At the OFR2 level, AlInPSb [#8] shows a formation energy referenced to the Cm phases of Al2PSb and In2PSb of -4.852 meV atom⁻¹.